First-principles data

CaCuSnO4 in I4mm | GGA-PBE | cell volume V 169.6 Å³ | number of formula units Z 2
stannite Cu2CdGeSe4 in I-42m, no. 121 | PET-OMat-S (machine-learned potential) | unit-cell volume 382.0 Å³ | number of atoms in the cell 16 | volume per atom 23.88 Å³
tetragonal MnNiSi4 in P4/mmm, no. 123 | MACE-MPA-0 (machine-learned potential) | conventional cell volume (Z = 1) 78.11 Å³ | volume per atom 13.02 Å³
CuAu2In in P4/mmm | r²SCAN | volume of the unit cell (Z = 1) 68.15 Å³ | volume per atom 17.04 Å³
RbPt2S3 in R-3m | r²SCAN | conventional cell volume (hexagonal axes) 880.6 Å³ | number of atoms in the cell 36 | volume per atom 24.46 Å³
monoclinic SnGeSSe3 in P21/m, no. 11 | rev-vdW-DF2 | cell volume 286.5 Å³ | number of formula units Z 2
In5PSb4 in R3m | AM05 | unit-cell volume (hexagonal axes) 990.1 Å³ | number of formula units Z 3
trigonal Ga2Al4SbAs5 in P3m1, no. 156 | GFN1-xTB (tight binding) | unit-cell volume (12 atoms) 277.3 Å³ | volume per atom 23.11 Å³